First-principles data

compound; symmetry; theory; calculated energy gap [eV]
C₂₀H₁₈OS; No. 4; HSE06; 3.51
strontium platinum germanide (Sr₂Pt₈Ge); No. 38; HSE06; 0.00